When GaAl3N3Bi (No. 156) is calculated with BEEF-vdW, the formation enthalpy is -0.8 eV per atom.